Q: What does rVV10 give for ZnN₆ (P2₁/c) (biaxially strained by +1% in the (100) plane)?
A: The strain-induced change in total energy is 0.323 meV atom⁻¹ and the mean biaxial stress (tension positive) is 0.345 GPa.

Task: estimate the PET-OMat-S (machine-learned potential) result for hexagonal LiO (P6₃/mmc) (biaxially strained by +1.6% in the (0001) plane).
Answer: strain-induced change in total energy 2.837 meV atom⁻¹ and mean biaxial stress (tension positive) 3.321 GPa